Ir<sub>2</sub>RhNb (space group P4/mmm, No. 123) by SG4 → bulk resistivity × MFP, basal plane 10.67 10⁻¹⁶ Ω m², c-axis resistivity scaling figure of merit (ρ<sub>0λ</sub>) 12.22 10⁻¹⁶ Ω m²
InZrY<sub>2</sub>N (space group P4/mmm, No. 123) by PBEsol → bulk resistivity × MFP, basal plane 14.74 10⁻¹⁶ Ω m², c-axis resistivity scaling figure of merit (ρ<sub>0λ</sub>) 19.56 10⁻¹⁶ Ω m², Poisson's ratio ν<sub>H</sub> in the Hill approximation 0.233, polycrystalline longitudinal elastic wave velocity v<sub>l</sub> 5.592 km s⁻¹, polycrystalline shear wave velocity 3.301 km s⁻¹, Debye temperature derived from elastic moduli 399.7 K
alpha-Ti (space group P63/mmc) by PBEsol → bulk resistivity × MFP, basal plane 12.26 10⁻¹⁶ Ω m², c-axis resistivity scaling figure of merit (ρ<sub>0λ</sub>) 9.705 10⁻¹⁶ Ω m²